DFT results

With r2SCAN+rVV10, we obtain for SiBiP (space group Pc) a unit cell volume of 149.0 Å³ and a number of atoms in the cell of 6.

Calculations on Sn15Ca16PO48 (space group P-1, no. 2) with r2SCANh yield a unit cell volume of 972.8 Å³, a number of formula units Z of 1 and a volume per atom of 12.16 Å³.

With DFT (r2SCAN), we obtain for Ni9O10 (space group P-1, no. 2) a unit cell volume (19 atoms) of 175.9 Å³.

With DFT (r2SCAN), we obtain for Zn2SnSiN4 (space group Pc) a cell volume V of 188.5 Å³ and a number of atoms in the cell of 16.

Calculations on Na2Co3Sb2O7 (space group P3) with r2SCAN+U yield a conventional cell volume (Z = 1) of 213.8 Å³.

With PET-MAD-S 1.6 (machine-learned potential), we obtain for ZnMgPb2S4 (space group Pm, no. 6) a cell volume V of 218.8 Å³, a number of atoms in the cell of 8 and a volume per atom of 27.35 Å³.

With SevenNet-l3i5 (machine-learned potential), we obtain for SrZrPd4Si4 (space group P4mm) a cell volume of 176.1 Å³ and a number of formula units Z of 1.

Calculations on Ga2HgO2Se2 (space group P1, no. 1) with DFT (PBEsol) yield a cell volume V of 137.8 Å³, a number of atoms in the cell of 7 and a volume per atom of 19.68 Å³.

With DFT (r2SCAN), we obtain for Rb3SbAs6 (space group R3, no. 146) a unit cell volume (hexagonal axes) of 1229 Å³, a number of formula units Z of 3 and a volume per atom of 40.98 Å³.

Calculations on Zn2SSe (space group Cm) with DFT (PBE) yield a unit-cell volume of 174.9 Å³ and a number of formula units Z of 2.

With DFT (r2SCAN), we obtain for ScYTe2SeS (space group P1, no. 1) a conventional cell volume (6 atoms) of 162.2 Å³ and a volume per atom of 27.03 Å³.

Calculations on Ag7Hg2Cl11 (space group C2/m) with DFT (r2SCAN) yield a cell volume V (40 atoms) of 941.6 Å³.

With DFT (r2SCAN), we obtain for CsCl-type RhY a unit cell volume of 39.86 Å³ and a number of formula units Z of 1.

Calculations on Sr4ZnCdGe4O2S12 (space group P-4) with HSE12s yield a volume of the conventional unit cell (24 atoms) of 568.8 Å³ and a volume per atom of 23.70 Å³.

With PET-OMAD-S (machine-learned potential), we obtain for MoZrN2 (space group P-6m2, no. 187) a unit cell volume of 42.70 Å³ and a number of atoms in the cell of 4.

Calculations on NiAs-type barium oxide with DFT (PBEsol) yield a unit cell volume of 79.44 Å³ and a number of atoms in the cell of 4.

With DFT (PBE), we obtain for FeLa2RbTe5 (space group I4/mcm, no. 140) a unit cell volume (36 atoms) of 1225 Å³.

With GFN1-xTB (tight binding), we obtain for Pt (space group Fm-3m) a cell volume V (4 atoms) of 69.14 Å³.

Calculations on VS2 (space group P42/mnm) with DFT (r2SCAN) yield a volume of the conventional unit cell (6 atoms) of 104.1 Å³.

With DFT (PBEsol), we obtain for InGa2N3 (space group P-3m1, no. 164) a cell volume V (6 atoms) of 62.61 Å³.

Calculations on Ti2SiN (space group R3m, no. 160) with rSCAN yield a unit cell volume (hexagonal axes) of 147.0 Å³ and a number of atoms in the cell of 12.

With PET-MAD-S 1.6 (machine-learned potential), we obtain for SnGeSi2O8 (space group Imm2) a unit cell volume of 222.2 Å³, a number of formula units Z of 2 and a volume per atom of 9.257 Å³.

With r2SCAN+rVV10, we obtain for PoAsBr (space group P3m1, no. 156) a volume of the conventional unit cell of 87.65 Å³ and a number of atoms in the cell of 3.

With SCAN, we obtain for BaPb3Se4 (space group Cmmm) a volume of the unit cell (Z = 2) of 496.3 Å³.

Calculations on Au2Er (space group I4/mmm, no. 139) with revPBE+D3 yield a cell volume (6 atoms) of 118.0 Å³.

Calculations on Al3NO3 (space group R-3m, no. 166) with PET-OMat-S+D3(BJ) (machine-learned potential) yield a volume of the unit cell (hexagonal axes) of 384.9 Å³ and a number of formula units Z of 6.

Calculations on HgSiO2 (space group Fd-3m) with DFT (r2SCAN) yield a conventional cell volume of 432.6 Å³, a number of formula units Z of 8 and a volume per atom of 13.52 Å³.

Calculations on wurtzite ZnO (space group P63mc) with DFT (r2SCAN) yield a volume of the conventional unit cell (Z = 2) of 47.49 Å³.

With DFT (r2SCAN), we obtain for InAg14Sb (space group Amm2, no. 38) a unit cell volume (Z = 2) of 582.1 Å³.

Calculations on CsSiB2 (space group I4/mmm, no. 139) with r2SCAN+rVV10 yield a volume of the conventional unit cell (Z = 4) of 336.5 Å³ and a volume per atom of 21.03 Å³.

Calculations on Ni5SiAs (space group P4/mmm, no. 123) with DFT (r2SCAN) yield a unit cell volume (7 atoms) of 80.99 Å³.

With SCAN, we obtain for RuCrB4 (space group Pmma, no. 51) a conventional cell volume of 99.84 Å³ and a number of formula units Z of 2.